{"compound": "Co-doped Ni₂Ga₃ (Co on 4/8 Ni sites)", "method": "r2SCAN", "volume change on forming from the elements [%]": -14.5, "heat of formation [eV/atom]": -0.307, "energy above competing phases [eV/atom]": 0.0011}
{"compound": "co-substituted Ni₃Sn (Au on 4/18 Ni sites, In on 2/6 Sn sites)", "method": "r2SCAN", "remark": "it fails the test of stability", "volume change on forming from the elements [%]": -12.67, "heat of formation [eV/atom]": -0.0882, "energy above competing phases [eV/atom]": 0.0688}
{"compound": "In-doped PdAl₂ (In on 6/14 Al sites)", "method": "r2SCAN", "remark": "it fails the test of stability", "volume change on forming from the elements [%]": 3.08, "heat of formation [eV/atom]": -0.537, "energy above competing phases [eV/atom]": 0.101}
{"compound": "Bi-doped Au₅Sn (Bi on 1/4 Sn sites)", "method": "r2SCAN", "volume change on forming from the elements [%]": -4.80, "heat of formation [eV/atom]": -0.0009, "energy above competing phases [eV/atom]": 0.0473}
{"compound": "co-substituted Au₂Al (Ni on 3/16 Au sites, Ga on 2/8 Al sites)", "method": "r2SCAN", "remark": "it fails the test of stability", "volume change on forming from the elements [%]": -4.95, "heat of formation [eV/atom]": -0.282, "energy above competing phases [eV/atom]": 0.054}
{"compound": "co-substituted Cu₅Zn₈ (Pt on 3/10 Cu sites, Ga on 2/16 Zn sites)", "method": "r2SCAN", "volume change on forming from the elements [%]": -4.25, "heat of formation [eV/atom]": -0.261, "energy above competing phases [eV/atom]": 0.0072}
{"compound": "bulk Cu₃Sn", "method": "r2SCAN", "volume change on forming from the elements [%]": -9.40, "heat of formation [kJ/mol]": -0.744, "energy above competing phases [kJ/mol]": 9.2}
{"compound": "Zn-doped Au₅Sn (Zn on 2/4 Sn sites)", "method": "r2SCAN", "volume change on forming from the elements [%]": -2.23, "heat of formation [eV/atom]": -0.0496, "energy above competing phases [eV/atom]": 0.033}